Simulation summary

When Ca<sub>2</sub>Cu<sub>4</sub>SeS<sub>3</sub> [No. 8] is calculated with DFT (r2SCAN), the a is 14.80 Å, the unit cell dimension b is 3.937 Å, the cell length c is 6.830 Å, the density is 4.782 g/cm³, the nearest-neighbor distance averaged over all atoms is 2.459 Å and the ∠(a, c) of the conventional cell is 117.3 deg.